Simulation summary

Q: What does r2SCAN with HSE06's shift give for a-Sn$_{0.57}$Ga$_{0.34}$Ge$_{0.09}$O$_{1.83}$ (remark: a learned potential made the glass)?
A: The refractive index (633 nm) is 2.016.

Q: What does r2SCAN with HSE06's shift give for a-Sn$_{0.6}$Zn$_{0.4}$O$_{x}$ (remark: a learned potential made the glass)?
A: The refractive index (633 nm) is 2.082.

Task: estimate the r2SCAN with HSE06's shift result for a-InSnGaO$_{x}$ (In:Sn:Ga = 89:6:5) (remark: a learned potential made the glass).
Answer: refractive index (633 nm) 2.155

Task: estimate the r2SCAN with HSE06's shift result for amorphous boron-hydrogen (59 at.% B and 41 at.% H, 1.820 g/cc) (remark: a learned potential made the glass; this method failed a lab check: refractive index).
Answer: refractive index (633 nm) 2.708

Task: estimate the r2SCAN with HSE06's shift result for a-Zn$_{0.73}$Ga$_{0.14}$In$_{0.07}$Sn$_{0.06}$O$_{1.17}$ (remark: a learned potential made the glass).
Answer: refractive index (633 nm) 2.055

Q: What does r2SCAN with HSE06's shift give for amorphous Si51H49 at 1.882 g/cm³ (remark: a learned potential made the glass; this method failed a lab check: refractive index)?
A: The refractive index (633 nm) is 2.979.

Q: What does r2SCAN with HSE06's shift give for amorphous silicon-boron-hydrogen (10 at.% Si, 78 at.% B and 12 at.% H, 2.146 g/cc) (remark: a learned potential made the glass; this method failed a lab check: refractive index)?
A: The refractive index (633 nm) is 3.049.

Task: estimate the r2SCAN with HSE06's shift result for a-SiN (atomic ratio Si:N = 70:30, 2.607 g/cc) (remark: a learned potential made the glass; this method failed a lab check: refractive index).
Answer: refractive index (633 nm) 3.421